First-principles data

## La$_{6}$ZnSe$_{5}$ (C2/m, no. 12)
r2SCAN+rVV10 results
Bader volume averaged over La sites: 24.0 Å³
Bader volume averaged over Zn sites: 33.9 Å³
Bader volume averaged over Se sites: 33.0 Å³

## Ca$_{4}$Sn$_{5}$Ge$_{2}$ (P2/m, no. 10)
DFT-r2SCAN results
Bader volume averaged over Ca sites: 15.3 Å³
Bader volume averaged over Sn sites: 35.9 Å³
Bader volume averaged over Ge sites: 29.4 Å³

## LiAlP$_{2}$Se$_{6}$ (C2, no. 5)
r2SCAN+rVV10 results
Bader volume averaged over Li sites: 3.8 Å³
Bader volume averaged over Al sites: 5.8 Å³
Bader volume averaged over P sites: 14.7 Å³
Bader volume averaged over Se sites: 31.9 Å³

## Rb2(SH)I (P21/m)
r2SCAN+rVV10 results
Bader volume averaged over Rb sites: 30.2 Å³
Bader volume averaged over H sites: 8.2 Å³
Bader volume averaged over S sites: 41.2 Å³
Bader volume averaged over I sites: 61.4 Å³

## Ba$_{3}$In$_{4}$O$_{9}$ (R32, no. 155)
DFT-r2SCAN results
Bader volume averaged over Ba sites: 24.2 Å³
Bader volume averaged over In sites: 12.0 Å³
Bader volume averaged over O sites: 14.0 Å³

## VRh3Ga2 (P4/mmm)
DFT-r2SCAN results
Bader volume averaged over V sites: 10.1 Å³
Bader volume averaged over Rh sites: 16.7 Å³
Bader volume averaged over Ga sites: 10.7 Å³

## Sr2Sb2S5 (Ima2)
r2SCAN+rVV10 results
Bader volume averaged over Sr sites: 20.2 Å³
Bader volume averaged over Sb sites: 23.7 Å³
Bader volume averaged over S sites: 32.1 Å³

## CsGeH3 (Pnma)
DFT-r2SCAN results
Bader volume averaged over Cs sites: 40.4 Å³
Bader volume averaged over Ge sites: 28.8 Å³
Bader volume averaged over H sites: 12.5 Å³

## α-MgAgSb
DFT-r2SCAN results
Bader volume averaged over Mg sites: 7.1 Å³
Bader volume averaged over Ag sites: 22.8 Å³
Bader volume averaged over Sb sites: 37.4 Å³

## Ni2IrGe (P4/mmm)
DFT-r2SCAN results
Bader volume averaged over Ni sites: 10.3 Å³
Bader volume averaged over Ir sites: 16.7 Å³
Bader volume averaged over Ge sites: 11.7 Å³

## PmHoO$_{2}$Te (P2$_{1}$/m, no. 11)
DFT-r2SCAN results
Bader volume averaged over Pm sites: 17.7 Å³
Bader volume averaged over Ho sites: 14.9 Å³
Bader volume averaged over O sites: 14.0 Å³
Bader volume averaged over Te sites: 44.7 Å³

## HfMoN2 (Pnma)
DFT-r2SCAN results
Bader volume averaged over Hf sites: 10.4 Å³
Bader volume averaged over Mo sites: 12.2 Å³
Bader volume averaged over N sites: 10.4 Å³

## Sc$_{3}$Ni$_{7}$Si$_{4}$ (C2/m, no. 12)
DFT-r2SCAN results
Bader volume averaged over Sc sites: 10.1 Å³
Bader volume averaged over Ni sites: 13.7 Å³
Bader volume averaged over Si sites: 14.5 Å³

## Sr$_{2}$ZnSi$_{2}$ (C2/m, no. 12)
DFT-r2SCAN results
Bader volume averaged over Sr sites: 20.6 Å³
Bader volume averaged over Zn sites: 22.6 Å³
Bader volume averaged over Si sites: 31.7 Å³

## Na2LiSb (P63/mmc)
r2SCAN+rVV10 results
Bader volume averaged over Na sites: 11.2 Å³
Bader volume averaged over Li sites: 4.6 Å³
Bader volume averaged over Sb sites: 74.6 Å³

## GdMn$_{4}$Al$_{8}$ (I4/mmm, no. 139)
DFT-r2SCAN results
Bader volume averaged over Gd sites: 17.8 Å³
Bader volume averaged over Mn sites: 17.5 Å³
Bader volume averaged over Al sites: 14.5 Å³

## HfBi (Pmmn, no. 59)
r2SCAN+rVV10 results
Bader volume averaged over Hf sites: 18.8 Å³
Bader volume averaged over Bi sites: 34.9 Å³

## NaSeF$_{5}$ (Pnma, no. 62)
DFT-r2SCAN results
Bader volume averaged over Na sites: 8.3 Å³
Bader volume averaged over Se sites: 13.1 Å³
Bader volume averaged over F sites: 15.6 Å³

## La2Co2PdP4 (P-4m2)
DFT-r2SCAN results
Bader volume averaged over La sites: 19.6 Å³
Bader volume averaged over Co sites: 12.0 Å³
Bader volume averaged over Pd sites: 18.5 Å³
Bader volume averaged over P sites: 18.8 Å³

## LaHfSe$_{3}$ (C2/m, no. 12)
r2SCAN+rVV10 results
Bader volume averaged over La sites: 21.5 Å³
Bader volume averaged over Hf sites: 14.1 Å³
Bader volume averaged over Se sites: 30.9 Å³

## BaNiIO$_{6}$ (P312, no. 149)
DFT-r2SCAN results
Bader volume averaged over Ba sites: 25.8 Å³
Bader volume averaged over Ni sites: 7.6 Å³
Bader volume averaged over I sites: 8.7 Å³
Bader volume averaged over O sites: 14.8 Å³

## Co₂NdP₂ (I4/mmm)
DFT-r2SCAN results
Bader volume averaged over Nd sites: 17.8 Å³
Bader volume averaged over Co sites: 11.3 Å³
Bader volume averaged over P sites: 16.9 Å³

## FeRuRh2 (P4/mmm)
DFT-r2SCAN results
Bader volume averaged over Fe sites: 10.4 Å³
Bader volume averaged over Ru sites: 13.6 Å³
Bader volume averaged over Rh sites: 14.7 Å³

## Cs$_{4}$I$_{2}$O$_{9}$ (P6$_{3}$/mmc, no. 194)
DFT-r2SCAN results
Bader volume averaged over Cs sites: 35.8 Å³
Bader volume averaged over I sites: 9.2 Å³
Bader volume averaged over O sites: 17.0 Å³

## HfTiNbAu (P4mm)
DFT-r2SCAN results
Bader volume averaged over Hf sites: 15.8 Å³
Bader volume averaged over Ti sites: 12.0 Å³
Bader volume averaged over Nb sites: 20.6 Å³
Bader volume averaged over Au sites: 24.6 Å³

## Y$_{2}$MgZn$_{4}$Ga$_{3}$ (P$\bar{4}$m2, no. 115)
DFT-r2SCAN results
Bader volume averaged over Y sites: 17.1 Å³
Bader volume averaged over Mg sites: 6.4 Å³
Bader volume averaged over Zn sites: 20.0 Å³
Bader volume averaged over Ga sites: 21.5 Å³

## Ti$_{3}$Mn$_{4}$P$_{4}$ (Immm, no. 71)
DFT-r2SCAN results
Bader volume averaged over Ti sites: 10.0 Å³
Bader volume averaged over Mn sites: 11.0 Å³
Bader volume averaged over P sites: 17.5 Å³

## Ba$_{2}$Zn$_{2}$SnAs$_{4}$ (C2/m, no. 12)
r2SCAN+rVV10 results
Bader volume averaged over Ba sites: 26.5 Å³
Bader volume averaged over Zn sites: 15.3 Å³
Bader volume averaged over Sn sites: 24.3 Å³
Bader volume averaged over As sites: 30.0 Å³

## La$_{2}$NiRh (P2$_{1}$/m, no. 11)
DFT-r2SCAN results
Bader volume averaged over La sites: 23.1 Å³
Bader volume averaged over Ni sites: 20.9 Å³
Bader volume averaged over Rh sites: 25.6 Å³

## La$_{3}$SiTe$_{2}$ (Fddd, no. 70)
r2SCAN+rVV10 results
Bader volume averaged over La sites: 24.4 Å³
Bader volume averaged over Si sites: 37.8 Å³
Bader volume averaged over Te sites: 42.9 Å³

## NaBaScSi2O7 (P21/m)
DFT-r2SCAN results
Bader volume averaged over Na sites: 9.5 Å³
Bader volume averaged over Ba sites: 22.8 Å³
Bader volume averaged over Sc sites: 8.3 Å³
Bader volume averaged over Si sites: 2.8 Å³
Bader volume averaged over O sites: 16.1 Å³

## C6H16Cl2N12O (Cmc21)
r2SCAN+rVV10 results
Bader volume averaged over C sites: 4.3 Å³
Bader volume averaged over H sites: 2.7 Å³
Bader volume averaged over O sites: 20.5 Å³
Bader volume averaged over N sites: 15.3 Å³
Bader volume averaged over Cl sites: 33.5 Å³